Simulation summary

[PET-OMat-S (machine-learned potential)] AlCu₂BSe₄ (space group Ama2, orthorhombic): average volume per atom = 19.8 Å^3/atom
[r²SCAN] Al₅Ga₂Mg₄ (space group P2/m, monoclinic): average volume per atom = 18.3 Å^3/atom
[GGA-PBEsol] KHBr2 (space group I4/mcm): average volume per atom = 27.1 Å^3/atom
[r²SCAN] Nb5Pt3O (space group P63/mcm): average volume per atom = 15.5 Å^3/atom
[r²SCAN] PdHf₂H₂ (space group I4/mmm, tetragonal): average volume per atom = 12.5 Å^3/atom
[HSE] Ca2La4Pb2ON (space group I4/mmm): average volume per atom = 25.6 Å^3/atom
[r²SCAN] Ag₇Cu (space group P4/mmm, tetragonal): average volume per atom = 16.6 Å^3/atom
[r²SCAN] InPtIrSc (space group I4̄m2, tetragonal): average volume per atom = 16.9 Å^3/atom
[r2SCAN+rVV10] Y₂CaPo₄ (space group C2/m, monoclinic): average volume per atom = 36.4 Å^3/atom
[optPBE-vdW] Mo₂W (space group P1̄, triclinic), P = 10 GPa: average volume per atom = 15.5 Å^3/atom
[HSE] Sn₂Ga₄FeSc₂ (space group I4/mmm, tetragonal): average volume per atom = 18.9 Å^3/atom
[PET-OMat-S (machine-learned potential)] Na₂K₂OSe (space group P4mm, tetragonal), -0.8% biaxial strain parallel to (100): average volume per atom = 23.2 Å^3/atom